Simulation summary

LaAuSi2 (space group Cmcm) was studied in DFT (r2SCAN), where its absorption of a small sphere in water (400 to 700 nm) equals 13 μm²/μm³ and its absorption of a small sphere in water (700 to 1350 nm) equals 5.6 μm²/μm³.
Within DFT (r2SCAN), Ti4FeCo3 (space group P4/mmm) is found to have an absorption of a small sphere in water (400 to 700 nm) of 8.4 μm²/μm³ and an absorption of a small sphere in water (700 to 1350 nm) of 5.1 μm²/μm³.
Within DFT (r2SCAN), ThCr2Si2-type BaPd2As2 (space group I4/mmm) is found to have an absorption of a small sphere in water (400 to 700 nm) of 29 μm²/μm³ and an absorption of a small sphere in water (700 to 1350 nm) of 8.3 μm²/μm³.
SrSnSb2 (space group I4/mcm) was studied in r²SCAN+rVV10, where its absorption of a small sphere in water (400 to 700 nm) equals 8.8 μm²/μm³ and its absorption of a small sphere in water (700 to 1350 nm) equals 2.4 μm²/μm³.
Within DFT (r2SCAN), HfTiNi (space group Cmcm) is found to have an absorption of a small sphere in water (400 to 700 nm) of 15 μm²/μm³ and an absorption of a small sphere in water (700 to 1350 nm) of 4.0 μm²/μm³.
LaMgAgAu (space group F-43m) was studied in DFT (r2SCAN), where its absorption of a small sphere in water (400 to 700 nm) equals 30 μm²/μm³ and its absorption of a small sphere in water (700 to 1350 nm) equals 5.4 μm²/μm³.
Within DFT (r2SCAN), La2Ag6Ga3 (space group P-62m) is found to have an absorption of a small sphere in water (400 to 700 nm) of 24 μm²/μm³ and an absorption of a small sphere in water (700 to 1350 nm) of 4.2 μm²/μm³.
BaNi5Si3 (space group Cmcm) was studied in DFT (r2SCAN), where its absorption of a small sphere in water (400 to 700 nm) equals 22 μm²/μm³ and its absorption of a small sphere in water (700 to 1350 nm) equals 5.3 μm²/μm³.
Within r²SCAN+rVV10, Ba3La3MgSe8 (space group R-3m) is found to have an absorption of a small sphere in water (400 to 700 nm) of 2.1 μm²/μm³ and an absorption of a small sphere in water (700 to 1350 nm) of 1.8 μm²/μm³.
AgCu2TeS (space group P21/m) was studied in DFT (r2SCAN), where its absorption of a small sphere in water (400 to 700 nm) equals 8.5 μm²/μm³ and its absorption of a small sphere in water (700 to 1350 nm) equals 20 μm²/μm³.
TaGaAl (space group Cmcm) was studied in DFT (r2SCAN), where its absorption of a small sphere in water (400 to 700 nm) equals 12 μm²/μm³ and its absorption of a small sphere in water (700 to 1350 nm) equals 5.7 μm²/μm³.
Within DFT (r2SCAN), BaAg3 (space group R-3m) is found to have an absorption of a small sphere in water (400 to 700 nm) of 37 μm²/μm³ and an absorption of a small sphere in water (700 to 1350 nm) of 6.1 μm²/μm³.